crystal	symmetry	method	remark	result
SnMgK2O4	Pca21	HSE06	-	calculated smallest direct band-gap energy Eg,dir 4.42 eV; ρ 3.46 g/cm³; energy relative to competing phases 32 meV/atom
Ba3Nb2O18P4	P-1	HSE06	-	calculated smallest direct band-gap energy Eg,dir 4.99 eV
NiCr2TiO6	R3	HSE06	-	calculated smallest direct band-gap energy Eg,dir 3.92 eV
CaYbCN2Br2	Cm	HSE06	-	calculated smallest direct band-gap energy Eg,dir 3.14 eV; calculated fundamental gap including spin–orbit effects 2.47 eV; calculated lowest direct energy gap with spin–orbit effects 2.51 eV
Bi2Rh2TiZr	Pm	r2SCAN	-	calculated smallest direct band-gap energy Eg,dir 1.07 eV; calculated fundamental gap including spin–orbit effects 0.96 eV
SnK2Si3O9	R3	HSE06	-	calculated smallest direct band-gap energy Eg,dir 6.05 eV; calculated fundamental gap including spin–orbit effects 5.99 eV; calculated lowest direct energy gap with spin–orbit effects 6.05 eV
AgTmP2Se6	P-31c	HSE06	4f levels left out	calculated smallest direct band-gap energy Eg,dir 2.60 eV
RbP4N7	Pnma	HSE06	-	calculated smallest direct band-gap energy Eg,dir 5.37 eV; calculated fundamental gap including spin–orbit effects 5.32 eV